DFT-LDA predicts that CGeSi$_2$ (Cm) has a volume of the unit cell of 350.9 Å³ and a number of atoms in the cell of 24.

r2SCAN meta-GGA predicts that B$_5$Hf$_{10}$Se$_6$ (P-3m1) has a volume of the conventional unit cell (21 atoms) of 375.1 Å³.

SCAN gives RuSi$_2$ (Fm-3m) a unit-cell volume (12 atoms) of 177.3 Å³.

r²SCAN+D3(BJ) gives HInSe (P1) a cell volume V (6 atoms) of 148.1 Å³.

DFT (PBE) predicts that Au$_3$Cu$_3$In$_2$ (Amm2) has a unit cell volume of 274.2 Å³ and a number of formula units Z of 2.

MACE-MPA-0 (machine-learned potential) gives 1T-Te$_2$Ti a unit-cell volume of 83.65 Å³, a number of atoms in the cell of 3 and a volume per atom of 27.88 Å³.

HISS predicts that ruthenium palladium platinum silicide (RuPd₄PtSi₃) (Amm2, No. 38) has a unit-cell volume (18 atoms) of 250.9 Å³ and a volume per atom of 13.94 Å³.

r²SCAN+D3(BJ)-ATM predicts that Ag$_2$I$_6$Ir (R-3) has a cell volume (hexagonal axes) of 875.5 Å³ and a number of formula units Z of 3.